Calculated properties

[GGA-PBEsol] Y3LuS4Te2 [#5] (remark: doubtful: it relaxed to a cell whose proportions differ from the given one's by over 8%): unit-cell volume = 573.2 Å³, number of atoms in the cell = 20
[r2SCAN+U] Ca2MoO4 [#12]: unit cell volume (Z = 2) = 205.8 Å³
[GGA-PBE] GaAl5N6 [Cm]: conventional cell volume (24 atoms) = 259.6 Å³, volume per atom = 10.82 Å³
[MACE-MPA-0 (machine-learned potential)] CoNi5 [#123]: unit cell volume = 65.63 Å³, number of atoms in the cell = 6, volume per atom = 10.94 Å³
[GGA-PBEsol] rhombohedral erbium oxyfluoride: unit-cell volume (hexagonal axes, 18 atoms) = 229.4 Å³
[r²SCAN] Co3Cu2Be2Al2 [#107]: unit cell volume (Z = 2) = 186.7 Å³
[r²SCAN] CdInAlTe4 [#82]: unit-cell volume = 482.9 Å³, number of formula units Z = 2
[GGA-PBEsol] AuCuAg [#156]: unit cell volume (3 atoms) = 45.56 Å³